First-principles data

## Hf2TiO6 in P42/mnm, electrons
r2SCAN with spin–orbit coupling results
peak thermoelectric power factor per relaxation time at 300 K: 34 ×10¹⁰ W/(m K² s)
peak thermoelectric power factor per relaxation time at 600 K: 34 ×10¹⁰ W/(m K² s)
peak thermoelectric power factor per relaxation time at 900 K: 29 ×10¹⁰ W/(m K² s)

## CrB-type zirconium monosilicide, n-type carriers
HSE06 with spin–orbit coupling results
peak thermoelectric power factor per relaxation time at 300 K: 3.4 ×10¹⁰ W/(m K² s)
peak thermoelectric power factor per relaxation time at 600 K: 13 ×10¹⁰ W/(m K² s)
peak thermoelectric power factor per relaxation time at 900 K: 28 ×10¹⁰ W/(m K² s)

## K3Rh(C2O4)2Cl2·4H2O in C2/m, monoclinic, n-type carriers
HSE06 with spin–orbit coupling results
remark: The electrons are so heavy that they may hop rather than move in bands, which the calculation assumes
peak thermoelectric power factor per relaxation time at 300 K: 6.3 ×10¹⁰ W/(m K² s)
peak thermoelectric power factor per relaxation time at 600 K: 6.0 ×10¹⁰ W/(m K² s)
peak thermoelectric power factor per relaxation time at 900 K: 4.8 ×10¹⁰ W/(m K² s)

## CuIn2AsS2 in I-4m2, holes
r2SCAN with spin–orbit coupling results
remark: The undoped crystal's own electrons and holes change the coefficient by 10 μV/K or more up to 10¹⁹ per cm³ at 300 K, up to 10²⁰ at 600 K and up to 10²⁰ at 900 K, and the second set's often at heavier doping and lower temperature too. Those values, of which some even have their sign reversed, hang on the overlap, and on giving electrons and holes the same relaxation time. r2SCAN can close a real gap
peak thermoelectric power factor per relaxation time at 900 K: 46 ×10¹⁰ W/(m K² s)

## MgHfN2 in I41/amd, holes
r2SCAN with spin–orbit coupling results
peak thermoelectric power factor per relaxation time at 300 K: 7.4 ×10¹⁰ W/(m K² s)
peak thermoelectric power factor per relaxation time at 600 K: 27 ×10¹⁰ W/(m K² s)
peak thermoelectric power factor per relaxation time at 900 K: 56 ×10¹⁰ W/(m K² s)

## LiYCu2P2 in P-3m1, trigonal, p-type carriers
HSE06 with spin–orbit coupling results
peak thermoelectric power factor per relaxation time at 300 K: 5.5 ×10¹⁰ W/(m K² s)
peak thermoelectric power factor per relaxation time at 600 K: 20 ×10¹⁰ W/(m K² s)
peak thermoelectric power factor per relaxation time at 900 K: 38 ×10¹⁰ W/(m K² s)

## magnesium antimonide in P-3m1, trigonal, p-type carriers
r2SCAN with spin–orbit coupling results
remark: The undoped crystal's own electrons and holes change the coefficient by 10 μV/K or more up to 10¹⁸ per cm³ at 600 K and up to 10¹⁹ at 900 K, and the second set's often at heavier doping and lower temperature too. Those values, of which some even have their sign reversed, hang on the gap, and on giving electrons and holes the same relaxation time. r2SCAN usually makes a gap too narrow. HSE06 gives these bands a gap of 0.48 eV
peak thermoelectric power factor per relaxation time at 300 K: 3.7 ×10¹⁰ W/(m K² s)
peak thermoelectric power factor per relaxation time at 600 K: 10 ×10¹⁰ W/(m K² s)
peak thermoelectric power factor per relaxation time at 900 K: 23 ×10¹⁰ W/(m K² s)

## Ba3SiS5 in Pnma, orthorhombic, p-type carriers
HSE06 with spin–orbit coupling results
peak thermoelectric power factor per relaxation time at 300 K: 11 ×10¹⁰ W/(m K² s)
peak thermoelectric power factor per relaxation time at 600 K: 14 ×10¹⁰ W/(m K² s)
peak thermoelectric power factor per relaxation time at 900 K: 15 ×10¹⁰ W/(m K² s)

## tetragonal tungsten(VI) oxide in P4/nmm, tetragonal, n-type carriers
r2SCAN with spin–orbit coupling results
remark: The undoped crystal's own electrons and holes change the coefficient by 10 μV/K or more up to 10¹⁸ per cm³ at 900 K, and the second set's often at heavier doping and lower temperature too. Those values hang on the gap, and on giving electrons and holes the same relaxation time. r2SCAN usually makes a gap too narrow. HSE06 gives these bands a gap of 1.70 eV
peak thermoelectric power factor per relaxation time at 300 K: 14 ×10¹⁰ W/(m K² s)
peak thermoelectric power factor per relaxation time at 600 K: 28 ×10¹⁰ W/(m K² s)
peak thermoelectric power factor per relaxation time at 900 K: 40 ×10¹⁰ W/(m K² s)

## Ba2SrS3 in Immm, orthorhombic, n-type carriers
HSE06 with spin–orbit coupling results
peak thermoelectric power factor per relaxation time at 300 K: 10 ×10¹⁰ W/(m K² s)
peak thermoelectric power factor per relaxation time at 600 K: 28 ×10¹⁰ W/(m K² s)
peak thermoelectric power factor per relaxation time at 900 K: 49 ×10¹⁰ W/(m K² s)

## ordered Mg0.25Hg0.5Cd0.25S in I-42m, tetragonal, p-type carriers
r2SCAN with spin–orbit coupling results
remark: The undoped crystal's own electrons and holes change the coefficient by 10 μV/K or more up to 10¹⁸ per cm³ at 900 K, and the second set's often at heavier doping and lower temperature too. Those values hang on the gap, and on giving electrons and holes the same relaxation time. r2SCAN usually makes a gap too narrow. HSE06 gives these bands a gap of 1.74 eV
maximum PF/τ at 300 K with a Seebeck coefficient of at least 100 μV/K in magnitude: 16 ×10¹⁰ W/(m K² s)

## ZnAl2GeN4 in I-42m, tetragonal, n-type carriers
r2SCAN with spin–orbit coupling results
peak thermoelectric power factor per relaxation time at 300 K: 2.2 ×10¹⁰ W/(m K² s)
peak thermoelectric power factor per relaxation time at 600 K: 6.0 ×10¹⁰ W/(m K² s)
peak thermoelectric power factor per relaxation time at 900 K: 12 ×10¹⁰ W/(m K² s)

## C3H9Li2NO7S in P-1, triclinic, p-type carriers
HSE06 with spin–orbit coupling results
remark: The holes are so heavy that they may hop rather than move in bands, which the calculation assumes
peak thermoelectric power factor per relaxation time at 300 K: 1.4 ×10¹⁰ W/(m K² s)
peak thermoelectric power factor per relaxation time at 600 K: 2.0 ×10¹⁰ W/(m K² s)
peak thermoelectric power factor per relaxation time at 900 K: 2.0 ×10¹⁰ W/(m K² s)

## Cs2Te5 in Cmcm, holes
r2SCAN with spin–orbit coupling results
remark: The undoped crystal's own electrons and holes change the coefficient by 10 μV/K or more up to 10¹⁸ per cm³ at 600 K and up to 10¹⁹ at 900 K, and the second set's often at heavier doping and lower temperature too. Those values, of which some even have their sign reversed, hang on the gap, and on giving electrons and holes the same relaxation time. r2SCAN usually makes a gap too narrow. HSE06 gives these bands a gap of 0.83 eV
maximum PF/τ at 300 K with a Seebeck coefficient of at least 100 μV/K in magnitude: 3.2 ×10¹⁰ W/(m K² s)

## Tl3TaSe4 in I-43m, holes
HSE06 with spin–orbit coupling results
peak thermoelectric power factor per relaxation time at 300 K: 30 ×10¹⁰ W/(m K² s)
peak thermoelectric power factor per relaxation time at 600 K: 51 ×10¹⁰ W/(m K² s)
peak thermoelectric power factor per relaxation time at 900 K: 65 ×10¹⁰ W/(m K² s)

## bismuth trifluoride in Pnma, orthorhombic, p-type carriers
HSE06 with spin–orbit coupling results
peak thermoelectric power factor per relaxation time at 300 K: 15 ×10¹⁰ W/(m K² s)
peak thermoelectric power factor per relaxation time at 600 K: 34 ×10¹⁰ W/(m K² s)
peak thermoelectric power factor per relaxation time at 900 K: 48 ×10¹⁰ W/(m K² s)